Calculated properties

At the DFT-PBE level, CaSc2HfO6 (R32, rhombohedral) shows a unit cell volume (hexagonal axes, Z = 3) of 377.1 Å³.
At the hybrid DFT (HSE06) level, Sr2In (P-62m, hexagonal) shows a volume of the conventional unit cell of 367.4 Å³, a number of formula units Z of 3 and a volume per atom of 40.82 Å³.